2H-GaP, T = 300 K; DFT (r2SCAN); single-grain lattice thermal conductivity κ$_l$ (a axis, 100 nm grain) 22 W m-1 K-1; lattice contribution to the thermal conductivity along b within one grain of size 100 nm 22 W m-1 K-1; single-grain lattice thermal conductivity κ$_l$ (c axis, 100 nm grain) 20 W m-1 K-1
CrRhIr (I4mm, No. 107); DFT (r2SCAN); reflectivity (450 nm) 66 %; reflectivity (550 nm) 68 %; reflectivity (633 nm) 70 %; reflectivity (650 nm) 70 %